[r2SCAN+rVV10] monoclinic C2H8Cl2CoN4S2 (space group No. 9): unit cell volume (76 atoms) = 955.3 Å³
[HISS] tetragonal CuZnAu2Sc2 (space group No. 139): unit cell volume = 412.3 Å³, number of formula units Z = 4
[AM05] tetragonal Ru2YAsSi (space group No. 107): unit cell volume = 165.4 Å³, number of formula units Z = 2
[DFT-HSE06] tetragonal CuScOTe (space group No. 129): unit cell volume (8 atoms) = 135.0 Å³
[DFT-r2SCAN] β-ZnPd (space group No. 123): unit cell volume (Z = 1) = 27.90 Å³
[SCAN+rVV10] tetragonal HfZnN2 (space group No. 141): unit cell volume (Z = 4) = 177.6 Å³
[DFT-HSE06] β-HfB2O5: unit cell volume = 271.0 Å³, number of formula units Z = 4
[PBEsol+U] tetragonal Co2PrB2 (space group No. 139): unit cell volume = 125.2 Å³, number of formula units Z = 2, volume per atom = 12.52 Å³